DFT results

r²SCAN predicts that BaPdGa in Pnma has a V/N of 26.2 Å³ per atom.
r²SCAN0 gives EuZnGeS4 in Fddd a Eu spin moment of 6.95 μ_B.
r²SCAN gives WMoSe3S in P3m1 an Eg (r2SCAN, no SOC) of 0.66 eV.
r²SCAN gives LaRhH2 in P4/mmm a per-atom electron population of the occupied H(1s) states of 1.1 and a centroid of the occupied H 1s PDOS (EF = 0) of -6.41 eV.